1. Hf1 Ni10 Sc1 (space group Pmmm): r2SCAN with spin–orbit coupling magnetic hardness parameter 1.57, theoretical limit of the magnetic energy product (BH)_max 13 kJ/m³, spin magnetization 0.26 T